According to r²SCAN, HgTaTiW6 [P4/nmm, no. 129] has an E_f of -0.04 eV atom⁻¹.
At the PBEsol level, the BaBrHO(010) surface [Pnma, no. 62] (10.8 Å thick film) shows a surface electron affinity (EA) of 1.50 eV.
According to HSE06+SOC, holes in Mo2Se3S [P3m1] has a Seebeck coefficient at 300 K and a carrier concentration of 1e+18 cm⁻³ of 474 uV/K, a Seebeck coefficient at 300 K and a carrier concentration of 1e+19 cm⁻³ of 279 uV/K, a Seebeck coefficient at 300 K and a carrier concentration of 1e+20 cm⁻³ of 111 uV/K and a Seebeck coefficient at 300 K and a carrier concentration of 1e+21 cm⁻³ of 33 uV/K.
At the r²SCAN level, Hf2N6YZr3 [C2/m, no. 12] shows a reflectivity (450 nm) of 61 %, a reflectivity (550 nm) of 88 %, a reflectivity (633 nm) of 92 % and a reflectivity (650 nm) of 92 %.